Er3NdS6 (space group P2_1/m), N_S center, crystallographic site 2e, x/a = 0.39, y/b = 0.25, z/c = 0.56
functional: r²SCAN with HSE06 band edges
remark: further charges may be stable
PL FWHM (300 K, electron capture, initial charge 0): 0.46 eV

AIS (AgInS2) (space group R-3m)
functional: DFT-r2SCAN
energy separation between the two highest valence bands: 0.08 eV

Pd5Sr2Zn5 (space group Pmmm)
functional: DFT-r2SCAN
mean Sr Bader volume: 18.4 Å^3
mean Pd Bader volume: 20.5 Å^3
mean Zn Bader volume: 16.0 Å^3

P6PrSi2 (space group Cmc2_1)
functional: DFT-r2SCAN
me*[100]: 0.65 mₑ
electron effective mass along the c axis: 0.71 mₑ
electron mass parallel to the b-axis: 4.1 mₑ

O6W2Y (space group Pmc2_1)
functional: DFT-r2SCAN
rigidity modulus: 75 GPa
Young modulus: 199 GPa

FeO5Y2 (space group Pnma), for T = 600 K
functional: r²SCAN+U
intragrain lattice thermal conductivity along a for a grain size of 100 nm: 1.8 W/m-K
κL along b in a single 100 nm grain: 3.5 W/m-K
lattice thermal conductivity κL of an individual 100 nm crystallite along the c axis: 1.7 W/m-K

ordered Mg0.25Cd0.5Zn0.25Te (space group Cm)
functional: DFT-HSE06
calculated band gap: 1.93 eV

Rb2KInBr6 (space group P21/c)
functional: r²SCAN+rVV10
heat of formation: -1.62 eV per atom

ekanite (Ca2O20Si8Th), H_i center
functional: r²SCAN with HSE06 band edges
(+1/-1) level relative to the valence band maximum: 4.56 eV
(+1/-1) level's depth below the conduction band minimum: 2.23 eV

BiRhSe (space group P2_13), under 3 GPa
functional: DFT-r2SCAN
cell parameter a: 6.290 Å
density: 10.43 g/cm³
average distance from each atom to its closest neighbor: 2.586 Å
measured: BiRhSe (pyrite type, P213) at ambient pressure: a = 6.283 Å (298 K, ordered), density 10.47 g/cm³ (298 K, ordered, X-ray density)

Rb5Te5U (space group C2/m)
functional: r²SCAN+rVV10
heat of formation: -1.08 eV per atom

ferric iodide (FeI3) (space group P6_3/mcm), using the RuI3 cell parameters
functional: SCAN
remark: doubtful
DOS near EF (about ±0.2 eV): 0.529 states/eV per atom

AcKTe2 (space group P6_3/mmc)
functional: r²SCAN+rVV10
K 3p electron count per atom (filled states): 6.0
normalized first moment of the occupied K 3p projected density of states about the VBM: -13.43 eV
Ac 6d electron count per atom (filled states): 1.8
Ac 5f electron count per atom (filled states): 0.4
normalized first moment of the occupied Ac 5f projected density of states about the VBM: -1.74 eV
Te 5s electron count per atom (filled states): 1.7

Cr2Pt9Ti (space group P4/mmm)
functional: MACE-MPA-0 (machine-learned potential)
bulk modulus B: 242 GPa

AuSnTe3 (space group P-1)
functional: r²SCAN+rVV10
(ρλ)_max (worst transport axis): 880 ×10⁻¹⁶ Ω m²

Hf3SnC2 (space group P63/mmc)
functional: DFT-r2SCAN
bulk modulus B: 170 GPa